Formula	Space group	Functional	Result
Mn2CaSrO6	Cmmm, No. 65	HSE06	theoretical energy gap 2.04 eV
MnVO4	Pc	r²SCAN+U	μ_0M_s 0.77 T